Simulation summary

We ran r²SCAN+rVV10 on CsTlPaCl6 in P-31c and found that its site moments (Pa) is 0.92 μB.
When NaLaPd2In4 in Amm2 is calculated with r2SCAN meta-GGA, the states at the Fermi level is 0.37 per eV per atom.